Calculations on Cs2CdPdF6 [I4/mmm] with DFT-r2SCAN yield an energy separation ΔE to the next valence band of 0.43 eV. Calculations on BaRh2GeAs [I4mm] with r2SCAN+SOC yield a ΔE_f of -0.90 eV per atom. Calculations on conduction electrons in cubic WO3 with r2SCAN + SOC (remark: The undoped crystal's own electrons and holes change the coefficient by 10 μV/K or more up to 10¹⁹ per cm³ at 900 K, and the second set's often at heavier doping and lower temperature too. Those values hang on the gap, and on giving electrons and holes the same relaxation time. r2SCAN usually makes a gap too narrow. HSE06 gives these bands a gap of 1.51 eV) yield a peak thermoelectric power factor per relaxation time at 300 K of 23 ×10¹⁰ W/(m K² s), a peak thermoelectric power factor per relaxation time at 600 K of 61 ×10¹⁰ W/(m K² s) and a peak thermoelectric power factor per relaxation time at 900 K of 98 ×10¹⁰ W/(m K² s). With PBEsol+SOC, we obtain for the (111) facet of HoIn3 [Pm-3m] (5.3 Å film) a WF of 3.59 eV.